Computed values

Se3 Te1 Zn4 (P4̄3m, no. 215) was studied in PBEsol+D3, where its conventional cell volume equals 188.8 Å³ and its number of atoms in the cell equals 8. rock-salt CdS was studied in MACE-MPA-0 (machine-learned potential), where its conventional cell volume equals 166.9 Å³ and its number of atoms in the cell equals 8. Within DFT (r2SCAN), Al2 K12 O5 (F4̄3m, no. 216) is found to have a conventional cell volume of 7769 Å³ and a number of formula units Z of 8. Mo2 S3 Se1 (P2₁/m, no. 11) was studied in r2SCAN+D3(BJ), where its conventional cell volume equals 222.6 Å³ and its number of formula units Z equals 2.